| Crystal | Symmetry | Case | Theory | Result |
|---|---|---|---|---|
| Ca$_{4}$N$_{2}$S | Cmcm | at a temperature of 600 K | r²SCAN | frequency ω at which the normalized cumulative κ$_{L}$ of 100 nm grains reaches 50% 95 cm^-1; frequency ω at which the normalized cumulative κ$_{L}$ of 100 nm grains reaches 90% 261 cm^-1 |
| Al$_{4}$CoPt$_{2}$ | P4/mmm | - | MACE-MPA-0 (machine-learned potential) | lowest ω$_{opt}$(Γ) (< 0 if imaginary) 87.87 cm^-1 |